With PBEsol + spin-orbit coupling, we obtain for ThIrSi3 [I4mm] a ρ(300 K) of 36.0 μΩ cm.